Simulation summary

Calculations on HgGa₄P₄Se (R3m) (biaxially strained by -0.75% in the (0001) plane) with DFT-r2SCAN (remark: without LO-TO splitting) yield a highest optical phonon frequency at Γ of 380 cm^-1.

Calculations on C₈H₁₈N₁₀S₂ (P-1) with r²SCAN+rVV10 yield an electron m* at 4° relative to the a axis of 2.0 m₀, a conduction-band effective mass 6° off the ac-plane normal of 18 m₀ and an electron m* at 9° relative to the c axis of 39 m₀.

Calculations on Ga₂Al₄Sb₃As₃ (Pmm2) with revTPSS yield a directional harmonic mean hole mass ⟨1/mh*⟩⁻¹ of 0.166 m₀.

With r²SCAN+rVV10, we obtain for an Au(110) contact to ML TiS₃ an energy per unit area to separate the interface into unrelaxed slabs of 0.773 J/m2, an interface distance d of 2.62 angstrom, a work function Φ of the contact of 5.06 eV and a shift of the vacuum level caused by the 2D overlayer of -0.125 eV.

With r²SCAN+rVV10 shifted to the HSE06 gap, we obtain for C₁₄H₁₇N₃ (P-1) a long-wavelength limit of the optical refractive index n∞ of 1.76, an electronic part of the relative permittivity (εel) of 3.11, a refractive index n (λ = 589 nm) of 1.84, a static electronic birefringence of 0.439, a double refraction for 589 nm light of 0.577 and an Abbe number (νd) of 11.

Calculations on the (100) surface of Hf3Si (Pm-3m) (ending in HfSi over 2 Hf) with DFT-r2SCAN yield a WF of 3.5 eV.

With r²SCAN+rVV10 with HSE06 band edges, we obtain for substitutional chlorine on the arsenic site in ZB indium arsenide (in the growth limit that most favours this defect) an energy of defect formation with the Fermi level at the gap centre of 0.54 eV.

Calculations on Ge₃Si₂ (R-3m) (biaxially strained by +3% in the (0001) plane) with GFN1-xTB (tight binding) yield a softest optical mode frequency at q = 0 (negative if unstable) of 45.85 cm^-1.

With DFT-r2SCAN, we obtain for Co₃InSn₅ (P6/mmm) a DOS at EF with SOC of 0.62 per eV per atom.

With DFT-PBEsol, we obtain for CaTaNO₂ (Imma) an electron effective mass of 0.30 m₀.

With DFT-r2SCAN, we obtain for the (11-22) surface of TbMg₂ Laves phase a WF of 3.5 eV.

With PBEsol+DMFT, we obtain for Ti₃W₃Au₂ (R32) (remark: doubtful: differences from other cells or methods may come from unequal k-meshes, smearings or other settings) a quasiparticle mass enhancement of 1.076.